- CsRbAu2S4 (P4/m): r2SCAN+rVV10 computed E_gap 1.21 eV